{"formula": "monoclinic Y6P3TeS2", "sg": "C2/m", "xc": "r²SCAN", "band centre from the Fermi level (filled shells, Te 5p) [eV]": -4.27, "electrons per atom (filled shells, S 3p)": 4.8, "band centre from the Fermi level (filled shells, S 3p) [eV]": -4.92}